Computed values

According to r²SCAN+rVV10, TcKBr₆Cl (P1) has a theoretical band gap of 1.45 eV. At the r²SCAN level, Ta₂₄Os₅Au₃ intermetallic (C222) shows a theoretical band gap of 0.00 eV. At the r²SCAN with HSE06 band edges level, the a-HfSiO₄/largely disordered IrLa interface, with 2 O/nm² at the interface (remark: a learned potential made the glass; doubtful) shows a hole barrier of 4.943 eV. At the r²SCAN level, Nb₇Ir₆ intermetallic (R3̄m) shows a mean interband ε2 from 800 to 2500 nm of 61. At the r²SCAN+rVV10 with HSE06 band edges level, V on W's site in 2H-WSe2 (P63/mmc) shows a transition level above valence band (0/-1) of 0.30 eV and a transition level below conduction band (0/-1) of 1.20 eV. At the HSE06+BSE level, potassium silver bismuth chloride (KAg₂BiCl₆) (R3̄) shows a binding energy of the lowest direct exciton of 0.986 eV, an energy of the lowest bright exciton of 3.537 eV and a refractive index at 589 nm with excitons of 2.002. At the r²SCAN+rVV10 level, magnesium bismuth nitride (Mg₇Bi₃N₂) (Cmmm) shows a states at Fermi level with spin-orbit coupling of 0.23 per eV per atom. According to r²SCAN, Ta6NbIr (Cmmm) has a width of hyperbolic range of 0.00 eV and a mean interband ε2 from 800 to 2500 nm of 44.